DFT results

Compound; Symmetry; Functional; Unit-cell volume (28 atoms) [Å³]
CdGa2O4; Imma; r2SCAN; 318.1